DFT results

r²SCAN predicts that the hafnium zirconium indium carbide HfZr3In2C2 (P3m1) has a ⟨ε2^inter⟩ (800–2500 nm) of 21.